Computed values

| compound | symmetry | system | theory | cubic forces at classical thermal displacements percent of harmonic | four phonon percent of heat carrying phonons scattering | tunnelling percent of conductivity |
|---|---|---|---|---|---|---|
| Ca2NiMnO6 | P312 | temperature: 300 K | r2SCAN+U | 14 | 6 | 2 |